Computed values

Ta2Ba2O7 in Cmcm | HSE06 hybrid DFT | unit cell volume (Z = 4) 653.4 Å³
silicon carbide (SiC) in P42/mnm | EDIP (force field) | unit cell volume (8 atoms) 90.46 Å³
Zn2SrN2 in P2/m | PET-OMat-S (machine-learned potential) | volume of the unit cell 76.60 Å³ | number of formula units Z 1 | volume per atom 15.32 Å³
MoIr2CuAl4 in P4mm | r2SCAN meta-GGA | volume of the unit cell 109.7 Å³ | number of atoms in the cell 8